DFT-r2SCAN predicts that CaTeO3 [P21, no. 4] has a heat capacity at 50 K and constant volume of 23.5 J/(mol K), a heat capacity at 100 K and constant volume of 52.0 J/(mol K), a heat capacity at 200 K and constant volume of 83.5 J/(mol K), a heat capacity at 298 K and constant volume of 99.0 J/(mol K), a heat capacity at 600 K and constant volume of 116.5 J/(mol K) and a heat capacity at 1000 K and constant volume of 121.5 J/(mol K).
DFT-r2SCAN predicts that YCu2O4 [I41/a] has a heat capacity at 50 K and constant volume of 15.4 J/(mol K), a heat capacity at 100 K and constant volume of 51.1 J/(mol K), a heat capacity at 200 K and constant volume of 106.4 J/(mol K), a heat capacity at 298 K and constant volume of 135.1 J/(mol K), a heat capacity at 600 K and constant volume of 162.4 J/(mol K) and a heat capacity at 1000 K and constant volume of 170.1 J/(mol K).
DFT-r2SCAN predicts that CaPtIrO6 [P-31c, no. 163] has a heat capacity at 50 K and constant volume of 25.2 J/(mol K), a heat capacity at 100 K and constant volume of 65.7 J/(mol K), a heat capacity at 200 K and constant volume of 128.7 J/(mol K), a heat capacity at 298 K and constant volume of 166.5 J/(mol K), a heat capacity at 600 K and constant volume of 207.0 J/(mol K) and a heat capacity at 1000 K and constant volume of 217.8 J/(mol K).
DFT-r2SCAN gives Ba3(AsO4)2 [R-3m, no. 166] a heat capacity at 50 K and constant volume of 74 J/(mol K), a heat capacity at 100 K and constant volume of 146 J/(mol K), a heat capacity at 200 K and constant volume of 216 J/(mol K), a heat capacity at 298 K and constant volume of 254 J/(mol K), a heat capacity at 600 K and constant volume of 300 J/(mol K) and a heat capacity at 1000 K and constant volume of 315 J/(mol K). In the lab, it shows a heat capacity of 257.21 J/(mol K) (298.15 K).
DFT-r2SCAN predicts that Fe8Co [I4/mmm] has a heat capacity at 50 K and constant volume of 26.1 J/(mol K), a heat capacity at 100 K and constant volume of 104.4 J/(mol K), a heat capacity at 200 K and constant volume of 180.9 J/(mol K), a heat capacity at 298 K and constant volume of 203.4 J/(mol K), a heat capacity at 600 K and constant volume of 218.7 J/(mol K) and a heat capacity at 1000 K and constant volume of 222.3 J/(mol K).
DFT-r2SCAN gives BaRuSbO6 [P312, no. 149] a heat capacity at 50 K and constant volume of 34.2 J/(mol K), a heat capacity at 100 K and constant volume of 73.8 J/(mol K), a heat capacity at 200 K and constant volume of 134.1 J/(mol K), a heat capacity at 298 K and constant volume of 170.1 J/(mol K), a heat capacity at 600 K and constant volume of 207.9 J/(mol K) and a heat capacity at 1000 K and constant volume of 217.8 J/(mol K).
r2SCAN+rVV10 predicts that SrSn2As2 [R-3m, no. 166] has a heat capacity at 50 K and constant volume of 55.5 J/(mol K), a heat capacity at 100 K and constant volume of 97.0 J/(mol K), a heat capacity at 200 K and constant volume of 116.5 J/(mol K), a heat capacity at 298 K and constant volume of 121.0 J/(mol K), a heat capacity at 600 K and constant volume of 124.0 J/(mol K) and a heat capacity at 1000 K and constant volume of 124.5 J/(mol K).
DFT-r2SCAN predicts that SrLaO2(O2) [Cm, no. 8] has a heat capacity at 50 K and constant volume of 30.6 J/(mol K), a heat capacity at 100 K and constant volume of 72.0 J/(mol K), a heat capacity at 200 K and constant volume of 112.2 J/(mol K), a heat capacity at 298 K and constant volume of 127.2 J/(mol K), a heat capacity at 600 K and constant volume of 141.6 J/(mol K) and a heat capacity at 1000 K and constant volume of 146.4 J/(mol K).